First-principles data

With r²SCAN, we obtain for tetragonal ThPtBe (P4/nmm, no. 129) a unit cell volume (6 atoms) of 113.4 Å³ and a volume per atom of 18.90 Å³.

With r²SCAN, we obtain for orthorhombic YSc2Au6 (Immm, no. 71) a unit cell volume (Z = 2) of 345.2 Å³ and a volume per atom of 19.18 Å³.

Calculations on Zr2ZnGe (P4/mmm) with GGA-PBEsol yield a unit cell volume (4 atoms) of 72.01 Å³ and a volume per atom of 18.00 Å³.

With r²SCAN, we obtain for monoclinic NaLiRh5CuAu4In20 (Cm, no. 8) a unit cell volume of 1372 Å³ and a number of formula units Z of 2.

With GGA-PBEsol, we obtain for orthorhombic TaSi2 (tantalum disilicide) (Cmcm, no. 63) a unit cell volume (Z = 4) of 176.8 Å³.

With RPBE, we obtain for monoclinic BaHfH6 (C2/m, no. 12) a unit cell volume (16 atoms) of 164.3 Å³.

Calculations on Sr2In3Sn2 (C2/m) with r²SCAN yield a unit cell volume of 420.4 Å³ and a number of atoms in the cell of 14.

Calculations on rhombohedral Si5Ge3Sn2 (R3m, no. 160) with GFN1-xTB (tight binding) yield a unit cell volume (hexagonal axes) of 728.8 Å³ and a number of formula units Z of 3.

Calculations on K2Ga3 (I4/mmm) with r²SCAN yield a unit cell volume of 546.2 Å³, a number of formula units Z of 4 and a volume per atom of 27.31 Å³.

With LDA, we obtain for monoclinic PbCdSn2Te4 (C2/m, no. 12) a unit cell volume (16 atoms) of 478.3 Å³ and a volume per atom of 29.89 Å³.

Calculations on rhombohedral Sn3Ge3Pb4 (R3m, no. 160) with PET-OMat-S (machine-learned potential) yield a unit cell volume (hexagonal axes) of 1059 Å³ and a number of formula units Z of 3.

With GGA-PBEsol, we obtain for orthorhombic LaIrPd (Imma, no. 74) a unit cell volume of 225.3 Å³ and a number of atoms in the cell of 12.

Calculations on tetragonal NiBSb2 (P-4m2, no. 115) with r²SCAN+rVV10 yield a unit cell volume of 1450 Å³ and a number of atoms in the cell of 80.

Calculations on Ti4CuBi2 (I4/mcm) with r²SCAN yield a unit cell volume (Z = 4) of 546.0 Å³ and a volume per atom of 19.50 Å³.

Calculations on triclinic Ba7ScW8O32 (P1, no. 1) with GGA-PBEsol yield a unit cell volume (48 atoms) of 754.6 Å³.

Calculations on inverse spinel dilithium nickel tetrafluoride (P4_122, no. 91) with r²SCAN+U yield a unit cell volume of 282.5 Å³, a number of formula units Z of 4 and a volume per atom of 10.09 Å³.

With LDA, we obtain for trigonal In3Ga3P2As4 (P3m1, no. 156) a unit cell volume of 286.8 Å³ and a number of atoms in the cell of 12.

Calculations on monoclinic HfMoSb4 (Cm, no. 8) with r²SCAN+rVV10 yield a unit cell volume of 273.8 Å³ and a number of formula units Z of 2.

With HSE06, we obtain for rhombohedral SrReF6 (R-3m, no. 166) a unit cell volume (hexagonal axes) of 332.8 Å³ and a number of atoms in the cell of 24.

Calculations on K2HgO2 (I4/mmm) with CHGNet 0.3.0 (machine-learned potential) yield a unit cell volume (10 atoms) of 228.2 Å³.

With GGA-PBEsol, we obtain for HfV2Si6 (C222) a unit cell volume (Z = 2) of 244.5 Å³.

With GGA-PBEsol, we obtain for tetragonal InGa2PAs2 (I-4m2, no. 119) a unit cell volume (12 atoms) of 281.9 Å³.

Calculations on orthorhombic HfPbO4 (Cmmm, no. 65) with GGA-PBEsol yield a unit cell volume (Z = 2) of 158.7 Å³.

With PET-OMAD-S (machine-learned potential), we obtain for trigonal Al2SbP (P3m1, no. 156) a unit cell volume of 97.82 Å³ and a number of formula units Z of 1.